Simulation summary

Task: estimate the r2SCAN result for rhombohedral Tl2Ta2CS2 [R-3m] (wavelength: 633, thickness: 10).
Answer: minimum plasma frequency over polarization directions 2.49 eV, ratio of the second-largest to the largest principal plasma energy 1, R(633 nm) 60 %, localized surface plasmon resonance quality factor −ε_1/ε_2 at 633 nm 0.39, L* value 77 and CIE a* 5